Calculated properties

With rMS-RPBEl, we obtain for Cu3Au-type Pt3Ti a cell volume V of 59.59 Å³ and a number of formula units Z of 1.